First-principles data

r²SCAN+U run on W18O49 [P2/m] finished: volume of the unit cell (67 atoms) = 887.8 Å³, volume per atom = 13.25 Å³
DFT-r2SCAN run on Ag1 Co7 Ta4 [R-3m] finished: volume of the unit cell (hexagonal axes, 36 atoms) = 484.3 Å³
DFT-PBE run on K3 Sb1 Te4 [R3c] finished: volume of the unit cell (hexagonal axes) = 1952 Å³, number of formula units Z = 6
DFT-r2SCAN run on Sn2Si7C [P1] finished: volume of the unit cell = 201.3 Å³, number of atoms in the cell = 10
r²SCAN+rVV10 run on Ta2AlC MAX phase [P63/mmc] finished: volume of the unit cell (8 atoms) = 113.4 Å³
r²SCAN+rVV10 run on C14H26N2O10 [P1] finished: volume of the unit cell = 414.4 Å³, number of formula units Z = 1, volume per atom = 7.970 Å³
DFT-r2SCAN run on Nb1 V4 W5 [P4/mmm] finished: volume of the unit cell = 149.0 Å³, number of formula units Z = 1, volume per atom = 14.90 Å³
DFT-PBEsol run on Cd2 Pb2 S3 Te1 [Amm2] finished: volume of the unit cell = 475.7 Å³, number of formula units Z = 2